Simulation summary

Within PET-OMat-S (machine-learned potential), IrCoAgAl in No. 216 is found to have a cell volume of 227.9 Å³ and a number of formula units Z of 4.
AgCu2Bi4 in No. 166 was studied in r²SCAN+SOC (remark: doubtful: it relaxed to a cell whose proportions differ from the given one's by over 8%), where its cell volume V (hexagonal axes) equals 524.0 Å³, its number of atoms in the cell equals 21 and its volume per atom equals 24.95 Å³.
Within r2SCAN, MgAgCl3 in P-31m is found to have a cell volume V (10 atoms) of 231.8 Å³.
Within PBE+D3, monoclinic KClO3 is found to have a volume of the unit cell (Z = 2) of 175.5 Å³ and a volume per atom of 17.55 Å³.
Within LDA, A15 Nb3Rh is found to have a volume of the unit cell of 131.3 Å³ and a number of atoms in the cell of 8.
SiGe in No. 119 was studied in LDA, where its unit cell volume equals 65.53 Å³, its number of formula units Z equals 2 and its volume per atom equals 16.38 Å³.
Ta2WGe2 in No. 127 was studied in r2SCAN, where its unit cell volume (10 atoms) equals 160.5 Å³.
Sn2Sc2Se5 in Cm was studied in AM05, where its conventional cell volume equals 457.9 Å³ and its number of atoms in the cell equals 18.
Within MACE-MPA-0 (machine-learned potential), CoCuSn2 in P-3m1 is found to have a volume of the unit cell of 71.99 Å³ and a number of formula units Z of 1.
Within HSE06, WInAl2 in No. 139 is found to have a unit cell volume (Z = 2) of 132.9 Å³.
ordered LiSn0.5Ge0.5S2 in No. 40 was studied in r²SCAN+rVV10, where its cell volume equals 665.6 Å³ and its number of atoms in the cell equals 32.
Within r2SCAN, Na2VO3 in No. 12 is found to have a cell volume V of 257.0 Å³, a number of atoms in the cell of 24 and a volume per atom of 10.71 Å³.
SrAgBi in No. 186 was studied in PBEsol, where its cell volume V equals 168.9 Å³ and its number of atoms in the cell equals 6.
Within r2SCAN, RbAcSiO4 in No. 62 is found to have a volume of the unit cell (Z = 4) of 424.8 Å³.
La4O4(SO4)S in No. 5 was studied in r2SCAN, where its unit-cell volume (Z = 2) equals 478.8 Å³.
Within PBEsol, CrNbO3 in No. 167 is found to have a volume of the unit cell (hexagonal axes, Z = 6) of 341.4 Å³ and a volume per atom of 11.38 Å³.